At the MACE-MPA-0 (machine-learned potential) level, InAl3NAs3 (Cm) shows a conventional cell volume of 684.3 Å³, a number of atoms in the cell of 32 and a volume per atom of 21.39 Å³.